orthorhombic SrZrO$_{3}$ in Pnma, (100)-plane biaxial strain: +3% by HSE06 → distance from strontium to the furthest atom in its first coordination sphere 2.967 Å, lattice strain perpendicular to the (100) planes -2.242 %